First-principles data

1. hcp titanium (Ti), -1.6% [11̄00] uniaxial strain: PBEsol+DMFT Sommerfeld parameter γ 2.665 mJ/(mol K²) [experiment: unstrained Ti (hcp, P63/mmc): Sommerfeld coefficient 3.35 mJ/(mol K²) (specific heat)]
2. Au₃Cr (space group I4/mmm): DFT (r2SCAN) distance to the convex hull 5 meV atom⁻¹, cohesive energy of the solid 3.53 eV atom⁻¹, electronic DOS g(EF) 0.19 per eV per atom, unrenormalized Sommerfeld coefficient γ0 1.80 mJ/(mol K²), volumetric mass density 15.71 g/cm3, heat of formation with spin-orbit effects included -0.099 eV atom⁻¹
3. diniobium carbide (Nb2C) (space group P4₂/mnm): PBEsol+DMFT Sommerfeld parameter γ 3.750 mJ/(mol K²) [experiment: Nb2C (orthorhombic): Sommerfeld coefficient 0.84 mJ/(mol K²) (low-temperature specific heat)]
4. amorphous silicon-boron (61 at.% Si and 39 at.% B, 2.450 g/cm3): r²SCAN+rVV10 (remark: a learned potential made the glass) vibrational entropy at 300 K 1.89 k_B per atom, phonon zero-point energy 79.8 meV atom⁻¹
5. MgCoGa (space group I4mm): DFT (r2SCAN) distance to the convex hull 123 meV atom⁻¹, cohesive energy of the solid 3.17 eV atom⁻¹, electronic DOS g(EF) 0.36 per eV per atom, unrenormalized Sommerfeld coefficient γ0 2.58 mJ/(mol K²), volumetric mass density 5.85 g/cm3
6. RhCa₂Si₂ (space group C2/m): DFT (r2SCAN) distance to the convex hull 49 meV atom⁻¹, cohesive energy of the solid 4.55 eV atom⁻¹, electronic DOS g(EF) 0.38 per eV per atom, unrenormalized Sommerfeld coefficient γ0 4.45 mJ/(mol K²), volumetric mass density 3.87 g/cm3
7. Rh₂Dy₅O₁₂ (space group C2/m): DFT (r2SCAN) distance to the convex hull 0.0 meV atom⁻¹, electronic DOS g(EF) 0.25 per eV per atom, unrenormalized Sommerfeld coefficient γ0 11.2 mJ/(mol K²), volumetric mass density 8.12 g/cm3, μ_net without 4f moments 3 μB per formula unit
8. PdLaSi₃ (space group P2/m): DFT (r2SCAN) distance to the convex hull 64 meV atom⁻¹, cohesive energy of the solid 5.07 eV atom⁻¹, electronic DOS g(EF) 0.26 per eV per atom, unrenormalized Sommerfeld coefficient γ0 3.10 mJ/(mol K²), volumetric mass density 5.65 g/cm3